Calculated properties

Crystal; Symmetry; Method; Remark; Result
Mn2Co2Ni2SnGe; R-3m; r²SCAN; -; "unit cell volume (hexagonal axes) 305.5 Å³; number of formula units Z 3; volume per atom 12.73 Å³"
SrFe₂Se₄; I4/m; PBEsol; -; unit cell volume (Z = 2) 296.6 Å³
K₂Ag₈MnAl₅F₂₈; P2; r²SCAN+rVV10; -; "unit cell volume 558.4 Å³; number of formula units Z 1"
HfZrTiN2; Cm; MACE-MPA-0 (machine-learned potential); -; unit cell volume (Z = 4) 268.3 Å³
Sb₂TeSe₂; Pnma; r²SCAN+rVV10; -; "unit cell volume 589.0 Å³; number of formula units Z 4"
Zr₂N₂O; I4/mmm; PBEsol; -; "unit cell volume 175.3 Å³; number of atoms in the cell 10"
lithium difluorophosphate; Pnma; PBE0; -; "unit cell volume 288.5 Å³; number of atoms in the cell 24"
Mg2SnGeN4; I-4; LDA; -; "unit cell volume 200.1 Å³; number of formula units Z 2"
LaCuN₃; R3̄m; LDA; -; unit cell volume (hexagonal axes, Z = 3) 167.5 Å³
MgCd₃S₂Te₂; P3m1; PBE; -; "unit cell volume 241.0 Å³; number of formula units Z 1"
CuIn₂AsSe₂; I4̄m2; PBEsol; -; "unit cell volume 305.2 Å³; number of atoms in the cell 12"
RbIn₄As₄; P3̄m1; r²SCAN; -; unit cell volume (Z = 1) 271.3 Å³
Al₅Sb₄Bi; R3m; PET-OMat-S (machine-learned potential); -; "unit cell volume (hexagonal axes, Z = 3) 925.3 Å³; volume per atom 30.84 Å³"
RaCu₂ThS₄; C2/m; r²SCAN; -; "unit cell volume 392.0 Å³; number of formula units Z 2"
AlB2-type ScB2; P6/mmm; r²SCAN; -; unit cell volume (3 atoms) 30.15 Å³
NaRuFeP₂; I4̄m2; MS-B86bl; -; "unit cell volume 145.6 Å³; number of formula units Z 2"
PbBiO₂F; Pnma; r²SCAN+rVV10; -; "unit cell volume 345.6 Å³; number of formula units Z 4"
CaZn₄Se₅; I4̄m2; r²SCAN; -; unit cell volume (20 atoms) 497.2 Å³
ZrCrAl; Amm2; r²SCAN; -; "unit cell volume 421.2 Å³; number of atoms in the cell 24; volume per atom 17.55 Å³"
Hf₂TiS₆; C2/m; PET-MAD-S 1.6+D3(BJ) (machine-learned potential); -; unit cell volume (18 atoms) 382.6 Å³
half-Heusler lithium zinc antimonide; -; r²SCAN; -; "unit cell volume 244.2 Å³; number of atoms in the cell 12"
LaScAl₂O₆; R32; LDA; -; unit cell volume (hexagonal axes, 30 atoms) 298.5 Å³
SmBr₂F; R3m; rev-vdW-DF2; -; unit cell volume (hexagonal axes, Z = 3) 299.9 Å³
sodium tantalate; R3c; LDA; -; unit cell volume (hexagonal axes, Z = 6) 346.5 Å³
V2SeS; P-6m2; PBE; not the ground state; "unit cell volume 64.53 Å³; number of atoms in the cell 4; volume per atom 16.13 Å³"
LaAgN; P4/nmm; PBEsol; -; unit cell volume (Z = 2) 133.4 Å³
Zr2BCl2; P-3m1; optB86b-vdW; -; "unit cell volume 95.85 Å³; number of formula units Z 1"
Pd₉Mg₂Zn; P3̄m1; PET-MAD-S 1.6 (machine-learned potential); -; unit cell volume (Z = 1) 179.0 Å³
LaBiS₃; Pnma; HSE06+D3; -; "unit cell volume 480.8 Å³; number of atoms in the cell 20"
NaCl-type thorium mononitride; -; r²SCAN+SOC; -; "unit cell volume (Z = 4) 137.9 Å³; volume per atom 17.23 Å³"
CaSn3; Pm-3m; LDA; -; unit cell volume (Z = 1) 99.40 Å³
Zn₂Si₂As₃P; C2; r²SCAN; -; "unit cell volume 332.2 Å³; number of atoms in the cell 16"